Q: What does r2SCAN give for Cs2RbK3F6 [C2/m]?
A: The volume is 22.1 Å^3/atom.

Task: estimate the PBEsol result for CdPd2Zr [Fm-3m].
Answer: volume 17.2 Å^3/atom

Task: estimate the optPBE-vdW result for Ru2ZrSi3 [I4/mmm].
Answer: volume 16.5 Å^3/atom

Task: estimate the PET-OMat-S (machine-learned potential) result for CdAg2STe [P3m1].
Answer: volume 25.2 Å^3/atom

Task: estimate the r2SCAN+rVV10 result for DyNaFr2I6 [Fm-3m].
Answer: volume 44.6 Å^3/atom

Q: What does r2SCAN+rVV10 give for NaCsGe2Br6 [C2/c]?
A: The volume is 34.4 Å^3/atom.

Q: What does CAM-B3LYP give for PbRuTeO6 [P312] (at 5 GPa)?
A: The volume is 13.7 Å^3/atom.

Q: What does HSE06 give for MgSr [Pmma]?
A: The volume is 37.3 Å^3/atom.